Compound	Space group	Theory	Remark	Magnetic moment per formula unit [μB]
RuFeIr6	P4/mmm	DFT-r2SCAN	-	0.00
Y$_2$NiSi$_2$	C2/m	DFT-r2SCAN	the magnetic order is undecided	0.7
carborundum	P6cc	DFT-HSE06	-	0.00
FeB-type titanium monoboride	-	r2SCAN+rVV10	-	0.00
Ti$_2$NbPd	Fm-3m	DFT-r2SCAN	the magnetic order is undecided	0.18
Ti3ReS7Te	P3m1	DFT-PBEsol	-	0.01
cubic spinel cadmium dichromium tetraoxide	-	DFT (LDA)	other calculations of this phase find no net moment	6.00
Ru2CoNi	P4/mmm	DFT-PBE	another spin order may be lower	2.17
PtSnO$_4$	Cmmm	DFT-HSE06	-	0.00
Ti$_7$NbN$_8$	P6$_3$/mmc	DFT-r2SCAN	-	0.00
LiCoFeO$_3$	C2/m	r2SCAN+U	-	0.00
Ca$_2$YBiO$_6$	R3	DFT-r2SCAN	-	0.00
silver tetrachloropalladate(II)	P4/mmm	r2SCAN+rVV10	-	0.00
Zr$_4$C$_2$SCl$_3$	P-3m1	DFT-r2SCAN	-	0.00
MoPF	P-6m2	PBE+D3(BJ)	-	0.31
Ti$_2$SeS$_2$	Immm	DFT-r2SCAN	the magnetic order is undecided	0.00
MnPd$_5$	P-62m	DFT-HSE06	not the ground state	5.94
Cu$_3$Nb$_2$O$_8$	P-1	HSE12s	not the ground state	3.00
harmunite (monocalcium ferrite)	-	r2SCAN+U	-	0.00
Pr2SnS5	Pbam	DFT-r2SCAN	4f moments left out	0.00
AlB2-type ThNi$_2$	-	DFT-r2SCAN	-	0.00
Ca3Fe2O7	P21	DFT-r2SCAN	the magnetic order is undecided	0.00
PbBi4S7	Cm	r2SCAN+rVV10	-	0.00
FeCo3	Pm-3m	DFT (LDA)	-	5.09